{"formula": "cubic Li3FeN2", "sg": "#206", "case": "transition: Néel", "xc": "r2SCAN linear response, Monte Carlo", "linear-response Néel temperature TN [K]": 1375, "experimental value": "Li3FeN2 (Ibam): Néel temperature = 10 K (magnetic susceptibility)"}